DFT results

## Cs2Te (Fm-3m, cubic)
r2SCAN+rVV10 results
magnetic moment: 0.00 μB per formula unit

## Pt2SeI2 (I41/amd, tetragonal)
r²SCAN results
magnetic moment: 0.00 μB per formula unit